DFT results

Task: estimate the SOGGA result for Li4MnVAs3O12 [P1].
Answer: net magnetization 0.33 μB/atom

Task: estimate the HSE06+D3 result for Y3MgNi2Bi4 [R3m].
Answer: net magnetization 0.00 μB/atom

Q: What does r2SCAN+rVV10 give for PuSnCl5 [P21/m]?
A: The net magnetization is 0.71 μB/atom.

Task: estimate the r2SCAN meta-GGA result for CeNi2Sn [Pmma].
Answer: net magnetization 0.00 μB/atom

Task: estimate the r2SCAN meta-GGA result for IrAuIn4 [P4/mmm].
Answer: net magnetization 0.00 μB/atom

Task: estimate the DFT (PBEsol) result for BaSrIrBiO6 [P1].
Answer: net magnetization 0.16 μB/atom

Q: What does DFT (PBEsol) give for PbTaSe2 [P-6m2]?
A: The net magnetization is 0.00 μB/atom.

Q: What does r2SCAN+rVV10 give for CsMnS2 [C2/m]?
A: The net magnetization is 0.00 μB/atom.

Task: estimate the r2SCAN+U+rVV10 result for cobalt dioxide [Pnnm].
Answer: net magnetization 0.33 μB/atom

Q: What does DFT (PBEsol) give for the (1 0 0) surface plane of Rh4CoNi5 [C2/m] (thickness t = 12.8 Å)?
A: The net magnetization is 0.75 μB/atom.

Q: What does r2SCAN meta-GGA give for TiFeIrIn [F-43m]?
A: The net magnetization is 0.00 μB/atom.

Task: estimate the r2SCAN+U result for K2CoF5 [Pmmm].
Answer: net magnetization 0.00 μB/atom

Q: What does HSE06 hybrid DFT give for Li2PdC6 [R-3m]?
A: The net magnetization is 0.00 μB/atom.

Task: estimate the r2SCAN meta-GGA result for NaGdCu2P2 [P-3m1] (remark: the magnetic order is undecided).
Answer: net magnetization 1.17 μB/atom

Task: estimate the vdW-DF2 result for Co2Al2Cu [R3m].
Answer: net magnetization 0.27 μB/atom

Task: estimate the r2SCAN meta-GGA result for VRh3Ga2 [P4/mmm].
Answer: net magnetization 0.00 μB/atom

Q: What does r2SCAN+U give for NaFe4In2SbO12 [Pmma]?
A: The net magnetization is 0.00 μB/atom.

Q: What does PBEsol+SOC give for Fe2Rh4InGa [P4/mmm]?
A: The net magnetization is 1.04 μB/atom.

Task: estimate the PBE0 result for NiAl7W12O48 [P1] (remark: the magnetic order is undecided).
Answer: net magnetization 0.04 μB/atom

Task: estimate the rVV10 result for Sr8Ir4CoCu3 [R3m].
Answer: net magnetization 0.12 μB/atom

Q: What does r2SCAN+U give for MnGa2MoO6 [C2/c]?
A: The net magnetization is 0.00 μB/atom.

Q: What does r2SCAN+U give for nickel metasilicate [C2/c]?
A: The net magnetization is 0.00 μB/atom.

Q: What does r2SCAN+rVV10 give for Zr8In [I4/mmm]?
A: The net magnetization is 0.00 μB/atom.

Task: estimate the r2SCAN meta-GGA result for La4Cu3O4Se4 [I-42m].
Answer: net magnetization 0.00 μB/atom

Task: estimate the r2SCAN+rVV10 result for In15WSe16S8 [Cm] (remark: the magnetic order is undecided).
Answer: net magnetization 0.07 μB/atom

Q: What does HSE06 hybrid DFT give for strontium molybdate [C2/m]?
A: The net magnetization is 0.00 μB/atom.

Task: estimate the r2SCAN meta-GGA result for Pr4Co2Sn5 [C2/m] (remark: 4f moments left out).
Answer: net magnetization 0.00 μB/atom

Q: What does r2SCAN+rVV10 give for Ca3As4 [Fdd2]?
A: The net magnetization is 0.00 μB/atom.

Task: estimate the r2SCAN+rVV10 result for Sc2RuCd [Pm-3m].
Answer: net magnetization 0.00 μB/atom

Q: What does r2SCAN+U give for Na3Ni3IO8 [R-3m]?
A: The net magnetization is 0.40 μB/atom.

Q: What does DFT (PBE) give for vanadyl molybdate [P4/n] (remark: in its own antiferromagnetic order)?
A: The net magnetization is 0.00 μB/atom.

Q: What does HSE06 hybrid DFT give for ScTiAu2 [Pmma] (remark: doubtful: the cell isn't fully relaxed)?
A: The net magnetization is 0.42 μB/atom.